DFT results

According to r2SCAN+SOC, Zn2PdBa (No. 166) has a cell volume V (hexagonal axes) of 289.2 Å³ and a number of atoms in the cell of 12.
According to HSE, Rh4YSm3 (No. 229) has a cell volume V of 339.7 Å³ and a number of formula units Z of 2.
At the r²SCAN level, AlWMo (No. 63) shows a cell volume V (12 atoms) of 185.1 Å³.
At the vdW-DF-C09 level, willemite-II Si3N4 (I-43d) shows a cell volume V of 272.9 Å³ and a number of atoms in the cell of 28.
At the r2SCAN+D3(BJ) level, NiI3 (No. 148) shows a cell volume V (hexagonal axes) of 765.5 Å³ and a number of atoms in the cell of 24.
At the r2SCAN+U+rVV10 level, CuRa2Cl6 (No. 14) shows a cell volume V of 518.9 Å³ and a number of formula units Z of 2.
At the r2SCAN+rVV10 level, AcLuS3 (No. 62) shows a cell volume V (Z = 4) of 473.0 Å³.
According to PBE+D3(BJ), Mo2O3S3 (Cmm2) has a cell volume V of 352.5 Å³ and a number of atoms in the cell of 16.
At the AM05 level, Ni2ScSi (No. 194) shows a cell volume V of 106.8 Å³ and a number of formula units Z of 2.
At the HSE level, Al7NiRh2Ru4 (No. 12) shows a cell volume V of 360.5 Å³ and a number of atoms in the cell of 28.
At the r²SCAN level, IrLuP (No. 62) shows a cell volume V of 194.0 Å³ and a number of formula units Z of 4.
At the MACE-MPA-0 (machine-learned potential) level, TiWNi2Si4 (P2/m) shows a cell volume V of 105.2 Å³ and a number of formula units Z of 1.
According to GGA-PBEsol, CuAgLa2Si2 (No. 187) has a cell volume V of 131.0 Å³ and a number of atoms in the cell of 6.
At the r²SCAN level, Ti3Te (No. 140) shows a cell volume V (32 atoms) of 578.6 Å³ and a volume per atom of 18.08 Å³.
According to r2SCAN+rVV10, Sn2Ta5Ge (No. 140) has a cell volume V (Z = 4) of 587.8 Å³ and a volume per atom of 18.37 Å³.
At the r²SCAN level, NbSi3C4 (No. 156) shows a cell volume V of 90.32 Å³ and a number of atoms in the cell of 8.
At the r2SCAN+rVV10 level, CdPb2O2I2 (No. 12) shows a cell volume V (Z = 2) of 355.6 Å³.
According to PET-MAD-S 1.6+D3(BJ) (machine-learned potential), ZrLi2Rb2Se4 (No. 21) has a cell volume V (18 atoms) of 522.7 Å³.
At the GGA-PBEsol level, Ga4NP2As (No. 115) shows a cell volume V of 145.2 Å³ and a number of atoms in the cell of 8.
According to HSE06+D3, Cd2AuGaTe4 (I-42m) has a cell volume V of 495.0 Å³ and a number of formula units Z of 2.
According to r²SCAN, Ga3PdLa6 (No. 58) has a cell volume V of 582.2 Å³ and a number of formula units Z of 2.
According to r²SCAN, Al2FeLi (No. 225) has a cell volume V (Z = 4) of 212.3 Å³.
At the r2SCAN+rVV10 level, Y6LiCs5Se12 (No. 150) shows a cell volume V of 1515 Å³, a number of atoms in the cell of 48 and a volume per atom of 31.57 Å³.
According to MACE-MPA-0 (machine-learned potential), Ti2WSi2Ge4 (C2) has a cell volume V (Z = 2) of 270.1 Å³.